With BEEF-vdW, we obtain for stannite Cu2ZnSnS4 a cell volume V (Z = 2) of 334.0 Å³.
With BEEF-vdW, we obtain for Ag2SbAlTe4 (space group I-4) a cell volume V of 571.1 Å³ and a number of formula units Z of 2.
With SevenNet-0 (machine-learned potential), we obtain for lead germanide (PbGe11) (space group C222, orthorhombic) a cell volume V (24 atoms) of 615.2 Å³.
Calculations on TiAl3-type Pd3Tl with r2SCAN yield a cell volume V (Z = 2) of 132.5 Å³.